Computed values

compound  space group  theory  formation energy [eV/atom]
Al₃NO₇  R3m, #160  RPA@r2SCAN  -2.19